DFT results

Task: estimate the r2SCAN result for Cu$_5$Sn$_4$ in which gallium replaces 1 of 12 tin atoms.
Answer: volume change on forming from the elements -6.13 %, heat of formation -0.0354 eV/atom and energy above competing phases 0.0209 eV/atom

Q: What does r2SCAN give for Ag3In with Pb on 2 of 5 In sites?
A: The volume change on forming from the elements is -4.90 %, the heat of formation is 0.0193 eV/atom and the energy above competing phases is 0.047 eV/atom.

Q: What does r2SCAN give for CuAl with Zn on 2 of 10 Al sites?
A: The volume change on forming from the elements is 0.350 %, the heat of formation is -0.226 eV/atom and the energy above competing phases is -0.0073 eV/atom.

Task: estimate the r2SCAN result for NiIn in which zinc replaces 1 of 12 nickel atoms.
Answer: volume change on forming from the elements -7.00 %, heat of formation -0.2120 eV/atom and energy above competing phases 0.0133 eV/atom

Task: estimate the r2SCAN result for PdSn$_2$ in which indium replaces 2 of 16 tin atoms.
Answer: volume change on forming from the elements -6.96 %, heat of formation -0.440 eV/atom and energy above competing phases -0.011 eV/atom

Q: What does r2SCAN give for Ag3Sn with Pt on 4 of 18 Ag sites and Ga on 2 of 6 Sn sites (remark: it fails the test of stability)?
A: The volume change on forming from the elements is -6.04 %, the heat of formation is -0.139 eV/atom and the energy above competing phases is 0.11 eV/atom.

Q: What does r2SCAN give for AuSn$_4$ in which cobalt replaces 1 of 4 gold atoms?
A: The volume change on forming from the elements is -2.41 %, the heat of formation is -0.0589 eV/atom and the energy above competing phases is 0.020 eV/atom.

Task: estimate the r2SCAN result for PtBi$_2$ co-doped with Pd (3 of 8 Pt sites) and In (6 of 16 Bi sites) (remark: it fails the test of stability).
Answer: volume change on forming from the elements -5.24 %, heat of formation -0.2903 eV/atom and energy above competing phases 0.0888 eV/atom

Q: What does r2SCAN give for Ni$_2$Al$_3$ co-doped with Co (3 of 8 Ni sites) and Sn (5 of 12 Al sites)?
A: The volume change on forming from the elements is -9.88 %, the heat of formation is -0.3832 eV/atom and the energy above competing phases is 0.0785 eV/atom.

Q: What does r2SCAN give for Ni$_3$In$_7$ co-doped with Cu (2 of 6 Ni sites) and Bi (6 of 14 In sites) (remark: it fails the test of stability)?
A: The volume change on forming from the elements is -7.68 %, the heat of formation is 0.0123 eV/atom and the energy above competing phases is 0.13 eV/atom.

Task: estimate the r2SCAN result for Cu$_{10}$Sn$_3$ in which platinum replaces 8 of 20 copper atoms (remark: it fails the test of stability).
Answer: volume change on forming from the elements -7.85 %, heat of formation -0.2536 eV/atom and energy above competing phases 0.1041 eV/atom

Task: estimate the r2SCAN result for AuIn2 with Sn on 6 of 14 In sites.
Answer: volume change on forming from the elements 2.28 %, heat of formation -0.245 eV/atom and energy above competing phases 0.0074 eV/atom

Q: What does r2SCAN give for the PtIn$_2$ IMC?
A: The volume change on forming from the elements is -3.24 %, the heat of formation is -175.98 kJ/mol and the energy above competing phases is -14.52 kJ/mol.

Task: estimate the r2SCAN result for CuSn with Pd on 5 of 10 Cu sites.
Answer: volume change on forming from the elements -4.76 %, heat of formation -0.3140 eV/atom and energy above competing phases 0.0005 eV/atom

Task: estimate the r2SCAN result for the PtSn$_4$ IMC.
Answer: volume change on forming from the elements -4.62 %, heat of formation -155.0 kJ/mol, energy above competing phases -3.75 kJ/mol, Young's modulus 93.9 GPa, bulk modulus 70 GPa and shear modulus 37 GPa

Q: What does r2SCAN give for NiSn co-doped with Cu (5 of 10 Ni sites) and Ga (4 of 10 Sn sites) (remark: it fails the test of stability)?
A: The volume change on forming from the elements is -7.63 %, the heat of formation is -0.1358 eV/atom and the energy above competing phases is 0.0893 eV/atom.